DFT results

| crystal | space group | case | functional | remark | result |
|---|---|---|---|---|---|
| amorphous HfSiO4 | - | S on O's site | HSE06 | this method missed its lab check; a learned potential made the glass | σ[ε_vert(+1→0) − E_VBM] over sites 0.44 eV; σ[ε_vert(0→+1) − E_VBM] over sites 0.29 eV; σ[ε_vert(-1→0) − E_VBM] over sites 0.55 eV |
| In3AsTe6 | P-1 | - | DD-r2SCANH with spin-orbit coupling | - | computed bandgap 0.79 eV |
| Bi2GeO5 | Pnma | - | G0W0@r2SCAN (with r2SCAN's spin-orbit coupling added) | - | computed Eg^dir (G0W0+SOC) 3.64 eV; computed Eg,dir − Eg (G0W0+SOC) 0.51 eV |
| Ba2GaTaO6 | R-3m | - | r2SCAN | - | bulk modulus B0 140 GPa |
| Cu2AlGaS4 | I-4 | - | HSE06 | - | lowest Γ-point phonon frequency excluding acoustic modes (imaginary reported as negative) 79.77 cm⁻¹ |
| Cd2SeS | P3m1 | S-site vacancy (V_{S}) | DD-RSH-CAM | further charges may be stable | (0/2+) level relative to the valence band maximum 1.44 eV; (0/2+) level's depth below the conduction band minimum 0.81 eV |
| Cs2PoI6 | I4/m | +4.5% (001) biaxial strain | BLYP+D3 | doubtful | E_strained − E_unstrained 12.50 meV per atom; average in-plane stress (tensile positive) 0.774 GPa |
| Co3Sn2 | P4/mmm | - | optPBE-vdW | doubtful | N(E) within ~0.2 eV of EF 1.167 states/eV per atom; spin polarization around the Fermi energy -56.35 % |
| La2Mg4PdAu | Amm2 | - | r2SCAN | - | imaginary part of the dielectric constant due to interband transitions at 0.5 eV 60; imaginary part of the dielectric constant due to interband transitions at 0.75 eV 43; imaginary part of the dielectric constant due to interband transitions at 1 eV 31; imaginary part of the dielectric constant due to interband transitions at 1.25 eV 26; imaginary part of the dielectric constant due to interband transitions at 1.5 eV 28; imaginary part of the dielectric constant due to interband transitions at 2 eV 21 |
| CaAc2H8 | Immm | - | r2SCAN | - | convex hull distance ΔE_hull 6 meV per atom; atomisation energy per atom 3.20 eV/atom; density 5.89 g/cm3; E_form (SOC) -0.668 eV/atom |
| Ca6SbAs2I3 | C2/m | - | r2SCAN+rVV10 | - | As quadrupolar coupling constant CQ (absolute value) 24.8 MHz; highest-frequency As NQR line 12.4 MHz |
| Sc4C2O | R-3m | - | r2SCAN | - | occupation n_3d per Sc atom 1.7; occupied Sc 3d band center relative to the Fermi level -2.73 eV; occupation n_2p per C atom 3.5; occupied C 2p band center relative to the Fermi level -2.36 eV; occupation n_2p per O atom 5.0; occupied O 2p band center relative to the Fermi level -5.78 eV |
| Cu (111) on a VB (101) substrate | - | - | r2SCAN+rVV10 | - | separation work 3.68 J/m^2; work of adhesion Wad (at most 2γ_metal) 3.68 J/m^2; contact angle (CA) 11 degrees; interfacial separation 1.54 angstrom |
| LaCu2Au10 | Fmmm | - | r2SCAN | - | mean imaginary part of the interband dielectric function from 800 to 2500 nm 54 |
| TlAg2NiF8 | P2/m | - | r2SCAN+U shifted to the HSE06 gap | - | computed excess of the optical onset over the energy gap 0.00 eV; ideal PCE at 0.5 μm absorber thickness (direct transitions only) 14.0 % |
| Y2CuAu3Al4 | P-4m2 | - | r2SCAN | - | imaginary part of the dielectric constant due to interband transitions at 3 eV 8.3; imaginary part of the dielectric constant due to interband transitions at 5 eV 7.4 |